r2SCAN predicts that langbeinite-type K$_{2}$Mg$_{2}$Be$_{3}$F$_{12}$ has an electrons per atom (filled shells, K 3p) of 6.0, a band centre from the valence band top (filled shells, K 3p) of -9.57 eV, an electrons per atom (filled shells, F 2p) of 5.7 and a band centre from the valence band top (filled shells, F 2p) of -1.48 eV.